First-principles data

* Rb3Sr2CeO6 in C2/m: r²SCAN magnetic moment 1.00 μB/formula unit
* In7GeCAs7S32 in P1: r2SCAN+rVV10 magnetic moment 0.00 μB/formula unit
* Co5O8 in F-43m: GGA-PBE magnetic moment 5.00 μB/formula unit
* MnAsO4 in P21/c: r2SCAN+U magnetic moment 4.00 μB/formula unit
* Gd2Co2AlAs in P4mm: GGA-PBE (remark: another spin order may be lower) magnetic moment 13.91 μB/formula unit
* Fe2Co3Pt3 in Fmmm: GGA-PBE (remark: another spin order may be lower) magnetic moment 11.95 μB/formula unit
* bismuth tetrathiophosphate (BiPS4) in Ibca: r2SCAN+rVV10 magnetic moment 0.00 μB/formula unit
* CaMgSc2Ti5V6N15 in C2: r²SCAN magnetic moment 0.00 μB/formula unit
* chromium phosphorus tetrasulfide (CrPS4) in C2/m: DFT-LDA (remark: other calculations of this phase find no net moment) magnetic moment 3.0 μB/formula unit
* Hf2ZrVO8 in C2/m: r2SCAN+rVV10 (remark: another spin order may be lower) magnetic moment 1.00 μB/formula unit
* PtNi2 in Cmcm: r²SCAN magnetic moment 1.91 μB/formula unit
* molybdenum(IV) selenide (MoSe2) in Pa-3: GGA-PBE (remark: another spin order may be lower) magnetic moment 1.96 μB/formula unit